Simulation summary

Pd8 Ti2 Zr1 (C2/m) was studied in DFT-r2SCAN, where its ratio of absorption cross-section to particle volume for a small sphere suspended in water at wavelengths of 400 to 700 nm equals 9.8 μm²/μm³ and its ratio of absorption cross-section to particle volume for a small sphere suspended in water at wavelengths of 700 to 1350 nm equals 4.7 μm²/μm³.
ruthenium monohydride (Fm-3m) was studied in DFT-r2SCAN, where its ratio of absorption cross-section to particle volume for a small sphere suspended in water at wavelengths of 400 to 700 nm equals 14 μm²/μm³ and its ratio of absorption cross-section to particle volume for a small sphere suspended in water at wavelengths of 700 to 1350 nm equals 2.7 μm²/μm³.
Au1 S2 Sc4 (Cmcm) was studied in DFT-r2SCAN, where its ratio of absorption cross-section to particle volume for a small sphere suspended in water at wavelengths of 400 to 700 nm equals 25 μm²/μm³ and its ratio of absorption cross-section to particle volume for a small sphere suspended in water at wavelengths of 700 to 1350 nm equals 7.2 μm²/μm³.
Within DFT-r2SCAN, Pt3 Sc2 Zr1 (Cmmm) is found to have a ratio of absorption cross-section to particle volume for a small sphere suspended in water at wavelengths of 400 to 700 nm of 30 μm²/μm³ and a ratio of absorption cross-section to particle volume for a small sphere suspended in water at wavelengths of 700 to 1350 nm of 5.2 μm²/μm³.
Hf2NbSn (P4/mmm) was studied in DFT-r2SCAN, where its ratio of absorption cross-section to particle volume for a small sphere suspended in water at wavelengths of 400 to 700 nm equals 12 μm²/μm³ and its ratio of absorption cross-section to particle volume for a small sphere suspended in water at wavelengths of 700 to 1350 nm equals 4.9 μm²/μm³.
Within DFT-r2SCAN, Ag4 Ga1 In2 (P3m1) is found to have a ratio of absorption cross-section to particle volume for a small sphere suspended in water at wavelengths of 400 to 700 nm of 10 μm²/μm³ and a ratio of absorption cross-section to particle volume for a small sphere suspended in water at wavelengths of 700 to 1350 nm of 2.1 μm²/μm³.
Within DFT-r2SCAN, ordered Sr0.5Ca0.5Sn (P4/mmm) is found to have a ratio of absorption cross-section to particle volume for a small sphere suspended in water at wavelengths of 400 to 700 nm of 27 μm²/μm³ and a ratio of absorption cross-section to particle volume for a small sphere suspended in water at wavelengths of 700 to 1350 nm of 4.5 μm²/μm³.
Within r²SCAN+rVV10, ordered LaSe0.2S0.8 (Immm) is found to have a ratio of absorption cross-section to particle volume for a small sphere suspended in water at wavelengths of 400 to 700 nm of 46 μm²/μm³ and a ratio of absorption cross-section to particle volume for a small sphere suspended in water at wavelengths of 700 to 1350 nm of 11 μm²/μm³.
Within DFT-r2SCAN, Ag3 Zn1 (P6_3/mmc) is found to have a ratio of absorption cross-section to particle volume for a small sphere suspended in water at wavelengths of 400 to 700 nm of 23 μm²/μm³ and a ratio of absorption cross-section to particle volume for a small sphere suspended in water at wavelengths of 700 to 1350 nm of 0.98 μm²/μm³.
Within DFT-r2SCAN, Mg1 Rh2 Si2 Y1 (P-3m1) is found to have a ratio of absorption cross-section to particle volume for a small sphere suspended in water at wavelengths of 400 to 700 nm of 21 μm²/μm³ and a ratio of absorption cross-section to particle volume for a small sphere suspended in water at wavelengths of 700 to 1350 nm of 8.6 μm²/μm³.
Within DFT-r2SCAN, Al1 Pt1 Sr1 Zn1 (R3m) is found to have a ratio of absorption cross-section to particle volume for a small sphere suspended in water at wavelengths of 400 to 700 nm of 40 μm²/μm³ and a ratio of absorption cross-section to particle volume for a small sphere suspended in water at wavelengths of 700 to 1350 nm of 5.0 μm²/μm³.
Within DFT-r2SCAN, In1 Pt6 W1 (P4/mmm) is found to have a ratio of absorption cross-section to particle volume for a small sphere suspended in water at wavelengths of 400 to 700 nm of 8.1 μm²/μm³ and a ratio of absorption cross-section to particle volume for a small sphere suspended in water at wavelengths of 700 to 1350 nm of 2.8 μm²/μm³.
Pt2 Sr1 Zn1 (R-3m) was studied in DFT-r2SCAN, where its ratio of absorption cross-section to particle volume for a small sphere suspended in water at wavelengths of 400 to 700 nm equals 19 μm²/μm³ and its ratio of absorption cross-section to particle volume for a small sphere suspended in water at wavelengths of 700 to 1350 nm equals 5.5 μm²/μm³.
Within DFT-r2SCAN, P6 Pd21 Sn2 (Fm-3m) is found to have a ratio of absorption cross-section to particle volume for a small sphere suspended in water at wavelengths of 400 to 700 nm of 19 μm²/μm³ and a ratio of absorption cross-section to particle volume for a small sphere suspended in water at wavelengths of 700 to 1350 nm of 4.8 μm²/μm³.
Within DFT-r2SCAN, Bi6 F1 O8 (R-3) is found to have a ratio of absorption cross-section to particle volume for a small sphere suspended in water at wavelengths of 400 to 700 nm of 3.4 μm²/μm³ and a ratio of absorption cross-section to particle volume for a small sphere suspended in water at wavelengths of 700 to 1350 nm of 12 μm²/μm³.
Within DFT-r2SCAN, Ta6Ga5 (P63/mmc) is found to have a ratio of absorption cross-section to particle volume for a small sphere suspended in water at wavelengths of 400 to 700 nm of 12 μm²/μm³ and a ratio of absorption cross-section to particle volume for a small sphere suspended in water at wavelengths of 700 to 1350 nm of 4.4 μm²/μm³.
Mg2 Sb1 Sc1 (P4/mmm) was studied in DFT-r2SCAN, where its ratio of absorption cross-section to particle volume for a small sphere suspended in water at wavelengths of 400 to 700 nm equals 16 μm²/μm³ and its ratio of absorption cross-section to particle volume for a small sphere suspended in water at wavelengths of 700 to 1350 nm equals 8.4 μm²/μm³.
Within DFT-r2SCAN, Au1 Sn1 Yb1 (Imm2) is found to have a ratio of absorption cross-section to particle volume for a small sphere suspended in water at wavelengths of 400 to 700 nm of 16 μm²/μm³ and a ratio of absorption cross-section to particle volume for a small sphere suspended in water at wavelengths of 700 to 1350 nm of 4.6 μm²/μm³.
Hg1 In4 Zr5 (P4/mmm) was studied in DFT-r2SCAN, where its ratio of absorption cross-section to particle volume for a small sphere suspended in water at wavelengths of 400 to 700 nm equals 14 μm²/μm³ and its ratio of absorption cross-section to particle volume for a small sphere suspended in water at wavelengths of 700 to 1350 nm equals 7.2 μm²/μm³.
As1 S1 U1 (P4/nmm) was studied in DFT-r2SCAN, where its ratio of absorption cross-section to particle volume for a small sphere suspended in water at wavelengths of 400 to 700 nm equals 20 μm²/μm³ and its ratio of absorption cross-section to particle volume for a small sphere suspended in water at wavelengths of 700 to 1350 nm equals 4.9 μm²/μm³.
Within DFT-r2SCAN, Bi1 P2 Sc6 Te3 (C2/m) is found to have a ratio of absorption cross-section to particle volume for a small sphere suspended in water at wavelengths of 400 to 700 nm of 12 μm²/μm³ and a ratio of absorption cross-section to particle volume for a small sphere suspended in water at wavelengths of 700 to 1350 nm of 8.1 μm²/μm³.
Sc3 Sn7 (Cmmm) was studied in DFT-r2SCAN, where its ratio of absorption cross-section to particle volume for a small sphere suspended in water at wavelengths of 400 to 700 nm equals 12 μm²/μm³ and its ratio of absorption cross-section to particle volume for a small sphere suspended in water at wavelengths of 700 to 1350 nm equals 3.3 μm²/μm³.
As2 Sr2 Zn1 (P-6m2) was studied in r²SCAN+rVV10, where its ratio of absorption cross-section to particle volume for a small sphere suspended in water at wavelengths of 400 to 700 nm equals 10 μm²/μm³ and its ratio of absorption cross-section to particle volume for a small sphere suspended in water at wavelengths of 700 to 1350 nm equals 3.2 μm²/μm³.
MgHfPd6 (P4/mmm) was studied in DFT-r2SCAN, where its ratio of absorption cross-section to particle volume for a small sphere suspended in water at wavelengths of 400 to 700 nm equals 9.9 μm²/μm³ and its ratio of absorption cross-section to particle volume for a small sphere suspended in water at wavelengths of 700 to 1350 nm equals 6.4 μm²/μm³.
Sc3GeN (Pm-3m) was studied in DFT-r2SCAN, where its ratio of absorption cross-section to particle volume for a small sphere suspended in water at wavelengths of 400 to 700 nm equals 17 μm²/μm³ and its ratio of absorption cross-section to particle volume for a small sphere suspended in water at wavelengths of 700 to 1350 nm equals 6.1 μm²/μm³.
Al4 Sc1 Zr1 (F-43m) was studied in DFT-r2SCAN, where its ratio of absorption cross-section to particle volume for a small sphere suspended in water at wavelengths of 400 to 700 nm equals 12 μm²/μm³ and its ratio of absorption cross-section to particle volume for a small sphere suspended in water at wavelengths of 700 to 1350 nm equals 3.0 μm²/μm³.
Ba1 Mg1 Sr1 Zn1 (F-43m) was studied in DFT-r2SCAN, where its ratio of absorption cross-section to particle volume for a small sphere suspended in water at wavelengths of 400 to 700 nm equals 34 μm²/μm³ and its ratio of absorption cross-section to particle volume for a small sphere suspended in water at wavelengths of 700 to 1350 nm equals 8.7 μm²/μm³.
Ca1 S3 Y2 (Immm) was studied in DFT-r2SCAN, where its ratio of absorption cross-section to particle volume for a small sphere suspended in water at wavelengths of 400 to 700 nm equals 48 μm²/μm³ and its ratio of absorption cross-section to particle volume for a small sphere suspended in water at wavelengths of 700 to 1350 nm equals 7.4 μm²/μm³.
Within DFT-r2SCAN, Ca2 Cu1 Pd1 (P2_1/m) is found to have a ratio of absorption cross-section to particle volume for a small sphere suspended in water at wavelengths of 400 to 700 nm of 31 μm²/μm³ and a ratio of absorption cross-section to particle volume for a small sphere suspended in water at wavelengths of 700 to 1350 nm of 7.1 μm²/μm³.
Within DFT-r2SCAN, Pd5PtSn4 (Immm) is found to have a ratio of absorption cross-section to particle volume for a small sphere suspended in water at wavelengths of 400 to 700 nm of 18 μm²/μm³ and a ratio of absorption cross-section to particle volume for a small sphere suspended in water at wavelengths of 700 to 1350 nm of 6.2 μm²/μm³.
Within DFT-r2SCAN, Al1 Fe1 Mn1 (P4/nmm) is found to have a ratio of absorption cross-section to particle volume for a small sphere suspended in water at wavelengths of 400 to 700 nm of 18 μm²/μm³ and a ratio of absorption cross-section to particle volume for a small sphere suspended in water at wavelengths of 700 to 1350 nm of 5.4 μm²/μm³.
Sr2Pt4AgSn3 (P-4m2) was studied in DFT-r2SCAN, where its ratio of absorption cross-section to particle volume for a small sphere suspended in water at wavelengths of 400 to 700 nm equals 27 μm²/μm³ and its ratio of absorption cross-section to particle volume for a small sphere suspended in water at wavelengths of 700 to 1350 nm equals 6.3 μm²/μm³.